{"compound": "FeCH3PO3·H2O", "space_group": "P21, monoclinic", "method": "r²SCAN+rVV10", "first-order pressure coefficient of the electronic gap [meV/GPa]": -16.0, "calculated hydrostatic deformation potential of the gap (dE_g/dlnV) [eV]": 0.31, "calculated slope of the minimum direct gap vs. ln(V/V0) [eV]": 0.40, "logarithmic volume derivative of the magnetic moment": 0.01, "bulk modulus [GPa]": 19.5}
{"compound": "Cu2ZnSiS3Te", "space_group": "Amm2, orthorhombic", "system": "Cm ordered phase, 42% dissimilar pairs", "method": "DFT-PBEsol", "conduction-band effective mass [m_0]": 0.18}
{"compound": "Hf2TiSiO8", "space_group": "P2/m", "system": "at 6 GPa", "method": "optB88-vdW", "hole effective mass (harmonic mean over directions) [m_0]": 1.835}
{"compound": "NaAlSiS4", "space_group": "I-4, tetragonal", "method": "DD-RSH-CAM", "calculated direct gap Eg,dir [eV]": 6.056}